Simulation summary

[r²SCAN] Cd2PI (I-42d): magnetic moment per formula unit = 0.00 μB
[r²SCAN] Ba5CaSi2O10 (C2): magnetic moment per formula unit = 0.00 μB
[r2SCAN+U] Rb2UI2Cl4 (I4/mmm): magnetic moment per formula unit = 2.00 μB
[GGA-PBE] NbPtP (P-6m2): magnetic moment per formula unit = 0.00 μB
[HSE] DyNi2O6 (P-31m) (remark: another spin order may be lower): magnetic moment per formula unit = 6.00 μB
[optB86b-vdW] SnGeF4 (C2): magnetic moment per formula unit = 0.00 μB
[BEEF-vdW] CrCo2Ir2ZnGa2 (P4mm) (remark: another spin order may be lower): magnetic moment per formula unit = 2.92 μB
[r²SCAN] ThAgPO (R-3m): magnetic moment per formula unit = 0.00 μB
[GGA-PBEsol] YFeCu (Imma) (remark: another spin order may be lower): magnetic moment per formula unit = 1.33 μB
[r2SCAN+rVV10] CsCuCl2 (Pa-3): magnetic moment per formula unit = 0.00 μB
[r2SCAN+rVV10] YRu2 (P63/mmc): magnetic moment per formula unit = 0.1 μB
[r2SCAN+rVV10] YPoSe (Cmcm): magnetic moment per formula unit = 0.00 μB